| crystal | symmetry | case | method | result |
|---|---|---|---|---|
| RbPdCrF6 | Pmmm | - | r2SCAN+U fit to orders | mean-field Néel temperature T_N from energy mapping 644 K |
| K2FeIO6 | Fm-3m | transition: Néel | r2SCAN+U fit to orders | mean-field Néel temperature T_N from energy mapping 132 K; Weiss temperature θ from a fit to spin-configuration energies -395 K; magnon bandwidth from energy mapping 27 meV; spin-wave speed c from a spin model fitted to the energies of magnetic orderings 16.2 km s⁻¹ |
| TlVHBr2 | Cmcm | transition: Néel | r2SCAN+U+rVV10 fit to orders, mean field | mean-field Néel temperature T_N from energy mapping 774 K |
| Mn3SeS2 | I4/mmm | transition: Néel | r2SCAN+rVV10 fit to orders | mean-field Néel temperature T_N from energy mapping 326 K; Weiss temperature θ from a fit to spin-configuration energies -537 K; magnon bandwidth from energy mapping 42 meV; spin-wave speed c from a spin model fitted to the energies of magnetic orderings 18.3 km s⁻¹ |
| WF3 (tungsten trifluoride) | Pm-3m | transition: Néel | r2SCAN+U fit to orders, mean field | mean-field Néel temperature T_N from energy mapping 429 K |
| VF3 (vanadium(III) fluoride) | Imma | - | r2SCAN+U+rVV10 fit to orders, mean field | mean-field Néel temperature T_N from energy mapping 123 K |
| Mn4AsCl5 | C2/m | transition: Néel | r2SCAN+U+rVV10 fit to orders, mean field | mean-field Néel temperature T_N from energy mapping 160 K |
| MnO2 | I4/m | transition: Néel | r2SCAN+U fit to orders, mean field | mean-field Néel temperature T_N from energy mapping 158 K |